La6Ir3Sn in P2_1/m, monoclinic | r²SCAN+rVV10 | elongation of the equilibrium shape 1.06 | flatness of the equilibrium shape 1.168 | share of the equilibrium shape on its main form of face 23 % | mean surface energy of the equilibrium shape 0.94 J/m² | formation energy of a 5 nm particle -0.506 eV per atom | sphericity of the equilibrium shape 0.92